Crystal; Method; Bulk over shear modulus; Longitudinal sound speed [km/s]; Transverse sound speed [km/s]; Mean sound speed [km/s]; Debye temperature [K]; Minimum lattice thermal conductivity [W/(m K)]
β-Al2Te3; r2SCAN+rVV10; 1.69; 2.73; 1.57; 1.75; 162; 0.32